rock-salt ZrAs
functional: r2SCAN
magnetization M: 0.00 μ_B/atom

Be1 Ga2 La2 O7 (space group P-42_1m, No. 113)
functional: r²SCAN shifted to the HSE06 gap
E_onset (direct absorption, α = 1/μm): 5.52 eV
calculated absorption onset energy minus bandgap: 0.02 eV
E_onset (direct absorption, α = 10/μm): 6.18 eV
absorption coefficient at 589 nm from direct transitions: 0.00 per μm
theoretical maximum power conversion efficiency of a 0.5 μm thick solar cell from direct absorption: 0.0 %

Cu1 F6 Np1 (space group I4/m, No. 87)
functional: r²SCAN shifted to the HSE06 gap
refractive index perpendicular to the c axis at 589 nm: 1.54
c-axis refractive index at 589 nm: 1.52

Cr2 La1 O8 Y1 (space group I-4m2, No. 119)
functional: r²SCAN+U shifted to the HSE06 gap
calculated absorption onset energy minus bandgap: 0.21 eV
E_onset (direct absorption, α = 10/μm): 2.45 eV
absorption coefficient at 589 nm from direct transitions: 0.00 per μm
theoretical maximum power conversion efficiency of a 0.5 μm thick solar cell from direct absorption: 12.3 %

Ge1 Ni1 O3 (space group R3c, No. 161), keeping the NiSnO3 lattice
functional: PBEsol
minimum optical phonon frequency ω_min at the Γ point (imaginary modes negative): 136.3 cm-1

Ga1 Lu1 Ni1 (space group P-6m2, No. 187), keeping the LaNiGa lattice
functional: optB86b-vdW
magnetization M: 0.00 μ_B/atom

Ac2 Au1 Ir1 O8 (space group P-1, No. 2)
functional: r2SCAN
hull distance: 60 meV per atom
atomisation energy per atom: 5.22 eV/atom
theoretical density: 9.39 g/cc
formation energy E_f calculated with spin–orbit coupling (SOC): -1.874 eV/atom

Au1 Fe2 Pd6 (space group C2/m, No. 12)
functional: r2SCAN
remark: metallic, and in good metals electrons carry most of the heat
K/μ: 3.31
compressional wave velocity: 4.60 km/s
vt: 2.13 km/s
average sound velocity: 2.40 km/s
T_Debye: 292 K
minimal lattice thermal conductivity (k_min): 0.82 W/m·K

Mo3 Ta1 W4 (space group Pmmm, No. 47)
functional: r2SCAN
N(EF): 0.39 per eV per atom

Ba1 Ga2 Mg2 (space group I4/mmm, No. 139)
functional: r2SCAN
shear modulus of elasticity: 31.7 GPa
modulus of elasticity: 75.7 GPa
Poisson ratio: 0.19
theoretical density: 4.19 g/cc
modulus of hydrostatic compression: 41.3 GPa
universal anisotropy factor AU: 0.21

MgOF (space group C2/m)
functional: HSE06
E_form: -2.60 eV/atom

Pt5Ga (space group Cmmm)
functional: PBEsol
minimum optical phonon frequency ω_min at the Γ point (imaginary modes negative): 88.05 cm-1